Calculated properties

Crystal & Symmetry & Functional & Remark & Result \\
\hline
MgZr3Co3Ru & Cm & DFT-PBEsol & - & cell volume 244.9 Å³; number of atoms in the cell 16; volume per atom 15.31 Å³ \\
tetragonal Ba$_4$Pb$_2$HfO$_8$ & I4/mmm & DFT-HSE06 & - & cell volume (Z = 2) 591.1 Å³; volume per atom 19.70 Å³ \\
proustite (Ag$_3$AsS$_3$) & - & DFT-PBE & - & cell volume (hexagonal axes, Z = 6) 959.7 Å³; volume per atom 22.85 Å³ \\
orthorhombic ordered GaP$_{0.4}$Sb$_{0.6}$ & Imm2 & r2SCAN+D3(BJ)-ATM & - & cell volume 495.3 Å³; number of atoms in the cell 20; volume per atom 24.76 Å³ \\
monoclinic Mg$_3$ZnO$_4$ & C2/m & DFT-r2SCAN & - & cell volume 149.9 Å³; number of formula units Z 2; volume per atom 9.367 Å³ \\
D022-TiGa$_3$ & - & PET-OMat-S (machine-learned potential) & - & cell volume (Z = 2) 127.2 Å³ \\
Cu3SF & P212121 & r2SCAN+rVV10 & - & cell volume 265.6 Å³; number of formula units Z 4 \\
monoclinic LiCrP$_2$Se$_6$ & C2 & r2SCAN+rVV10 & - & cell volume (Z = 2) 454.6 Å³; volume per atom 22.73 Å³ \\
cubic SrIr$_2$ & Fd$\bar{3}$m & DFT-r2SCAN & - & cell volume 458.3 Å³; number of formula units Z 8 \\
PaO2 & Fm-3m & DFT-r2SCAN & - & cell volume (12 atoms) 160.8 Å³ \\
MgGa2Se3Te & C2 & PET-OMat-S (machine-learned potential) & - & cell volume (Z = 4) 787.4 Å³ \\
trigonal In$_6$TeSe$_2$S$_3$ & P3m1 & r2SCAN+D4 & - & cell volume 349.6 Å³; number of atoms in the cell 12 \\
cubic Ni$_7$Mg & Fm$\bar{3}$m & DFT-PBEsol & - & cell volume (Z = 4) 348.6 Å³ \\
tetragonal KCuCrF$_6$ & P4mm & r2SCAN+U & - & cell volume (Z = 1) 125.2 Å³ \\
trigonal Ba$_{24}$NiZr$_5$O$_{36}$ & P$\bar{3}$ & DFT-r2SCAN & - & cell volume (Z = 1) 1199 Å³ \\
orthorhombic AlW$_2$ & Fmmm & EAM (force field) & doubtful: it relaxed to a cell whose proportions differ from the given one's by over 8% & cell volume (Z = 4) 200.6 Å³ \\
Ti2IrCo2Al & Amm2 & DFT-PBEsol & - & cell volume (12 atoms) 157.4 Å³ \\
trigonal Al$_2$Tl$_2$SSe$_3$ & P3m1 & optPBE-vdW & - & cell volume 191.3 Å³; number of formula units Z 1; volume per atom 23.91 Å³ \\
orthorhombic SrSn$_4$Se$_2$S$_3$ & Immm & DFT-PBEsol & - & cell volume (20 atoms) 510.9 Å³ \\
MgCdO2 & R-3m & r2SCANh & - & cell volume (hexagonal axes, 12 atoms) 133.0 Å³ \\
ZnY2Cu2 & P4/mbm & DFT-r2SCAN & - & cell volume (10 atoms) 199.8 Å³ \\
rhombohedral RbBiSe$_2$ & R$\bar{3}$m & PET-OMat-S (machine-learned potential) & - & cell volume (hexagonal axes) 396.5 Å³; number of atoms in the cell 12 \\
Ag2MoI4O14 & C2/c & DFT-PBEsol & - & cell volume (Z = 4) 1184 Å³; volume per atom 14.10 Å³ \\
L12 TmIn$_3$ & - & DFT-r2SCAN & - & cell volume (4 atoms) 95.72 Å³; volume per atom 23.93 Å³ \\
rhombohedral Sc$_3$Ir$_5$Ga$_2$ & R$\bar{3}$m & DFT-PBE & - & cell volume (hexagonal axes, 30 atoms) 468.9 Å³ \\
triclinic In$_2$Sn$_{17}$ & P$\bar{1}$ & r2SCAN+rVV10 & - & cell volume (Z = 1) 511.5 Å³; volume per atom 26.92 Å³ \\
tetragonal TiWPtCu & P4mm & DFT-PBEsol & - & cell volume 58.19 Å³; number of formula units Z 1 \\
hexagonal ZnSe & P6$_4$22 & PET-MAD-S 1.6 (machine-learned potential) & - & cell volume 123.7 Å³; number of formula units Z 3; volume per atom 20.62 Å³ \\
Mo4Se5STe2 & P1 & MACE-MPA-0+D3(BJ) (machine-learned potential) & - & cell volume (12 atoms) 254.7 Å³ \\
BaGe7As6P6 & P-1 & SevenNet-l3i5 (machine-learned potential) & - & cell volume 479.1 Å³; number of atoms in the cell 20 \\
Ba2TmCu3O6 & P4/mmm & r2SCAN+U & - & cell volume 174.4 Å³; number of formula units Z 1; volume per atom 14.53 Å³ \\
tetragonal La$_2$MgGa & P4/mmm & DFT-r2SCAN & - & cell volume 116.6 Å³; number of formula units Z 1 \\